Formula, Space group, Theory, Highest electromechanical coupling k² in the thickness-shear mode [%], "Maximum e31,f [C/m2]", "(e31,f²/ε)_max [GPa]"
CdZnTe2, P-4m2, r²SCAN+rVV10 and r²SCAN, 0.1, 0.04, 0
CaZr(AsO₄)₂, I4̄m2, DFT-r2SCAN, 3.1, 0.59, 3.4
CdZnSi₂P₄, I4̄, DFT-r2SCAN, 0.1, 0.09, 0.1
CuBSeS, Cc, DFT-r2SCAN, 0.4, 0.27, 0.8
silver monoiodide (AgI), F4̄3m, r²SCAN+rVV10 and r²SCAN, 12.6, 0.31, 1.7
MnSb₃(PO₄)₆, P1, r²SCAN+U and HSE06, 1.4, 0.31, 1.6
Ag₃TiF₇, R3m, DFT-r2SCAN, 1.9, 0.38, 1.7
MgBeSi2As4, I-4, DFT-r2SCAN, 0.0, 0.06, 0
La₃AuSiS₇, P6₃, DFT-r2SCAN, 2.4, 0.53, 2.0
ZnAlPS, R3m, DFT-r2SCAN, 0.1, 0.05, 0
Ag₃SbS₄, I4̄2m, DFT-r2SCAN, 10.8, 0.52, 2.7
GaMoSbO6, P42nm, r²SCAN and HSE06, 0.0, 0.03, 0.01
CdAlBiTe, R3m, r²SCAN+rVV10 and r²SCAN, 0.2, 0.07, 0
BeCdGe₂P₄, I4̄, DFT-r2SCAN, 0.1, 0.11, 0.11
LiSrPO4, P61, DFT-r2SCAN, 0.3, 0.20, 0.58
MgZnTe₂, R3m, r²SCAN+rVV10 and r²SCAN, 0.2, 0.07, 0.06